{"compound": "C13H11ClCuN3", "space_group": "Cmc2_1, orthorhombic", "method": "r²SCAN+rVV10", "hole mass (along c) [m_e]": 3.6, "hole mass (along a) [m_e]": 46}
{"compound": "zinc-blende CdTe", "space_group": "F-43m", "system": "Ga on Cd's site next to a vacancy of Te", "method": "r2SCAN", "transition level above valence band (+3/+1) [eV]": 0.19, "transition level above valence band (+1/-1) [eV]": 1.05}
{"compound": "ZrVS2Se2", "space_group": "P-6m2, hexagonal", "system": "on the lattice of MoVS2Se2", "method": "r²SCAN+D3(BJ)", "mean distance to the nearest neighbour [Å]": 2.494, "mean distance from the Zr site to its 6 nearest neighbours [Å]": 2.619}
{"compound": "lead uranium tantalum sulfide PbUTaS6", "space_group": "P-31c, trigonal", "method": "r²SCAN+rVV10", "nearest neighbours (Ta–S) [Å]": 2.44, "nearest neighbours (U–S) [Å]": 2.60, "nearest neighbours (Pb–S) [Å]": 2.92}
{"compound": "Pb3Bi2Se2S4", "space_group": "R-3m, rhombohedral", "method": "r²SCAN + SOC", "valence spin splitting [meV]": 0.00, "valence spin splitting coefficient α [eV Å]": 0.00, "conduction spin splitting [meV]": 0.00, "conduction spin splitting coefficient α [eV Å]": 0.00}
{"compound": "YRhCu4", "space_group": "Cmmm", "method": "r2SCAN", "elastic constant (C11) [GPa]": 208, "elastic constant (C12) [GPa]": 107, "elastic constant (C13) [GPa]": 90.0, "elastic constant (C22) [GPa]": 213, "elastic constant (C23) [GPa]": 98.7, "elastic constant (C33) [GPa]": 262}
{"compound": "sodium tin phosphide Na5SnP3", "space_group": "P2_1/c, monoclinic", "system": "at 300 K", "method": "r2SCAN", "lattice thermal conductivity within one 100 nm grain (a) [W/(m K)]": 0.85, "lattice thermal conductivity within one 100 nm grain (b) [W/(m K)]": 0.69, "lattice thermal conductivity within one 100 nm grain (c) [W/(m K)]": 0.67}
{"compound": "yttrium gallium silicide Y3Ga3Si2", "space_group": "Cmcm, orthorhombic", "method": "r2SCAN", "colour CIELAB (L*)": 76, "colour CIELAB (a*)": 0.00, "colour CIELAB (b*)": 1, "colour CIELAB (C*)": 1}
{"compound": "thallium technetium bromide Tl3TcBr7", "space_group": "Cm, monoclinic", "method": "r²SCAN+rVV10", "hole mass (along b) [m_e]": 1.5, "hole mass (at 2° from c) [m_e]": 3.1, "hole mass (at 2° from the normal to the bc plane) [m_e]": 32}
{"compound": "beryllium tin nitride BeSn2N2", "space_group": "P6_3/mmc, hexagonal", "method": "r²SCAN+rVV10", "computed least direct gap [eV]": 1.52}
{"compound": "calcium silicide Ca5Si4", "space_group": "C2/m, monoclinic", "system": "(001) surface plane, a half-occupied layer of Ca termination above CaSi", "method": "r2SCAN", "outer atoms move out from slab middle (Ca) [Å]": 0.32}
{"compound": "neodymium ytterbium sulfide NdYbS3", "space_group": "Cmcm, orthorhombic", "system": "at 600 K", "method": "r2SCAN", "lattice thermal conductivity [W/(m K)]": 1.2, "isotopically pure lattice thermal conductivity [W/(m K)]": 1.2, "lattice thermal conductivity in 100 nm grains [W/(m K)]": 1.0, "lattice thermal diffusivity [mm²/s]": 0.71, "isochoric heat capacity [MJ/(m³ K)]": 1.75, "heat capacity weighted anharmonic linewidth percent of frequency": 4.3}
{"compound": "Ir3PdSn4 intermetallic", "space_group": "P2/m, monoclinic", "method": "r2SCAN", "plasma frequency [eV]": 5.87, "rms Fermi velocity [×10⁵ m/s]": 7.95, "resistivity times mean free path [×10⁻¹⁶ Ω m²]": 12.2, "lowest plasma frequency [eV]": 4.36, "highest plasma frequency [eV]": 6.57, "resistivity times mean free path along best axis [×10⁻¹⁶ Ω m²]": 9.74}
{"compound": "ZrNb2Cd intermetallic", "space_group": "P4_2/mmc, tetragonal", "method": "HISS", "computed band gap [eV]": 0.00}
{"compound": "stannite-type Cu2FeGeSe4", "method": "r2SCAN", "remark": "without LO-TO splitting", "highest zone-center phonon frequency [cm⁻¹]": 262}
{"compound": "Ta2MnS2Se4", "space_group": "P3m1, trigonal", "system": "spins alternating (0001) planes", "method": "r²SCAN+rVV10", "remark": "doubtful: it includes the strain energy of another functional's geometry", "energy relative to the ferromagnetic start [meV per Mn atom]": 0.40}